{"compound": "HoY3Fe4Ge8O28", "space_group": "P1", "method": "r2SCAN+U", "remark": "4f moments left out", "total spin moment [μB per formula unit]": 0.00}